Calculated properties

| crystal | symmetry | theory | remark | result |
|---|---|---|---|---|
| monoclinic CoFeS4 | #14 | r²SCAN | - | cell volume (Z = 2) 163.4 Å³; volume per atom 13.62 Å³ |
| monoclinic Mo3Ga3GeSi2 | #5 | r²SCAN | - | unit cell volume (Z = 2) 260.8 Å³; volume per atom 14.49 Å³ |
| orthorhombic CsSnI3 | #62 | PBE+D3 | it relaxed far from the starting structure | unit-cell volume (Z = 4) 918.8 Å³ |
| rhombohedral MgGaSbS | #160 | HSE | - | volume of the conventional unit cell (hexagonal axes, 12 atoms) 314.8 Å³ |
| monoclinic Ba2NbN3 | #15 | GGA-PBEsol | - | conventional cell volume 938.3 Å³; number of atoms in the cell 48 |
| zinc-blende MnTe | - | HSE | - | cell volume V 264.5 Å³; number of atoms in the cell 8 |
| monoclinic BaCr2Te4 | #12 | r²SCAN | - | cell volume (Z = 12) 2516 Å³ |
| monoclinic Ba5Co5O13F | #9 | r2SCAN+U | - | volume of the unit cell 1373 Å³; number of formula units Z 4 |